[DFT (r2SCAN)] Y6AuZn2 (space group No. 71): bandwidth of hyperbolic dispersion = 0.00 eV, ⟨ε2^inter⟩ (800–2500 nm) = 37
[DFT (r2SCAN)] Cu15InAl4 (space group P4/mmm): bandwidth of hyperbolic dispersion = 0.00 eV, ⟨ε2^inter⟩ (800–2500 nm) = 7.5
[DFT (r2SCAN)] Rh9Ir2Pd (space group No. 123): bandwidth of hyperbolic dispersion = 0.00 eV, ⟨ε2^inter⟩ (800–2500 nm) = 86
[DFT (r2SCAN)] CaTiPd6 (space group No. 123): bandwidth of hyperbolic dispersion = 0.00 eV, ⟨ε2^inter⟩ (800–2500 nm) = 22
[DFT (r2SCAN)] CaRu4B4 (space group No. 137): bandwidth of hyperbolic dispersion = 0.00 eV, ⟨ε2^inter⟩ (800–2500 nm) = 33
[DFT (r2SCAN)] Ca2Pd3GaGe4 (space group No. 115): bandwidth of hyperbolic dispersion = 0.00 eV, ⟨ε2^inter⟩ (800–2500 nm) = 34
[DFT (r2SCAN)] La2Ag4Ga3Al (space group P-4m2): bandwidth of hyperbolic dispersion = 0.00 eV, ⟨ε2^inter⟩ (800–2500 nm) = 30
[DFT (r2SCAN)] Ca2TaNbN4 (space group No. 10): bandwidth of hyperbolic dispersion = 0.34 eV, ⟨ε2^inter⟩ (800–2500 nm) = 2.8
[DFT (r2SCAN)] HfTa2B6 (space group No. 191): bandwidth of hyperbolic dispersion = 0.00 eV, ⟨ε2^inter⟩ (800–2500 nm) = 30
[r2SCAN+rVV10] RbPbBi (space group No. 44): bandwidth of hyperbolic dispersion = 0.45 eV, ⟨ε2^inter⟩ (800–2500 nm) = 30
[DFT (r2SCAN)] Ba2Zn3Ga5 (space group P-4m2): bandwidth of hyperbolic dispersion = 0.00 eV, ⟨ε2^inter⟩ (800–2500 nm) = 33
[DFT (r2SCAN)] LaPdAsO (space group No. 129): bandwidth of hyperbolic dispersion = 1.30 eV, ⟨ε2^inter⟩ (800–2500 nm) = 4.6